Calculated properties

Q: What does r2SCAN+rVV10 give for SnCa3Te4 in P4/mmm, #123?
A: The bulk modulus K is 43 GPa.